Computed values

| compound | symmetry | method | result |
|---|---|---|---|
| TiTa₅Ir₂ | P4̄m2 | r²SCAN | average Bader charge of Ti 1.25 e; average Bader charge of Ta 0.71 e; average Bader charge of Ir -2.39 e |
| MnAuZn3 | Cmcm | r²SCAN | average Bader charge of Mn 0.74 e; average Bader charge of Au -1.08 e; average Bader charge of Zn 0.11 e |
| CaY₃Ir₈ | R3m | r²SCAN | average Bader charge of Ca 1.35 e; average Bader charge of Y 1.75 e; average Bader charge of Ir -0.83 e |
| CsCl-type CsBr | Pm-3m | r²SCAN+rVV10 | average Bader charge of Cs 0.83 e; average Bader charge of Br -0.83 e |
| CaMg14CrO16 | Pmmm | r²SCAN+U | average Bader charge of Ca 1.47 e; average Bader charge of Mg 1.74 e; average Bader charge of Cr 1.41 e; average Bader charge of O -1.71 e |
| Sr₂SnO₂Se₂ | C2/m | r²SCAN | average Bader charge of Sr 1.58 e; average Bader charge of Sn 1.93 e; average Bader charge of O -1.35 e; average Bader charge of Se -1.19 e |
| Y₅Ni₆In₁₁ | Cmmm | r²SCAN | average Bader charge of Y 1.62 e; average Bader charge of Ni -0.81 e; average Bader charge of In -0.30 e |
| Ag3Mg2SnS6 | C2/m | r²SCAN | average Bader charge of Ag 0.56 e; average Bader charge of Mg 1.70 e; average Bader charge of Sn 1.65 e; average Bader charge of S -1.12 e |
| Sc₅Se₂ | C2/c | r²SCAN | average Bader charge of Sc 0.73 e; average Bader charge of Se -1.84 e |
| ErIrSn | P6̄2m | r²SCAN | average Bader charge of Er 1.63 e; average Bader charge of Ir -1.76 e; average Bader charge of Sn 0.13 e |
| KCaHgCl₅ | C2/c | r²SCAN+rVV10 | average Bader charge of K 0.88 e; average Bader charge of Ca 1.60 e; average Bader charge of Hg 0.90 e; average Bader charge of Cl -0.68 e |
| Cs3LiIrO4 | C2/c | r²SCAN | average Bader charge of Cs 0.83 e; average Bader charge of Li 0.89 e; average Bader charge of Ir 1.36 e; average Bader charge of O -1.18 e |
| AgIn₂SbTe₂ | I4̄m2 | r²SCAN+rVV10 | average Bader charge of Ag 0.13 e; average Bader charge of In 0.69 e; average Bader charge of Sb -0.51 e; average Bader charge of Te -0.50 e |
| SrTa₄S₈ | C2/m | r²SCAN | average Bader charge of Sr 1.60 e; average Bader charge of Ta 1.80 e; average Bader charge of S -1.10 e |
| Na₂MgGeO₄ | Pc | r²SCAN | average Bader charge of Na 0.87 e; average Bader charge of Mg 1.74 e; average Bader charge of Ge 2.42 e; average Bader charge of O -1.48 e |
| CuPtF₆ | P1̄ | r²SCAN | average Bader charge of Cu 1.49 e; average Bader charge of Pt 2.06 e; average Bader charge of F -0.59 e |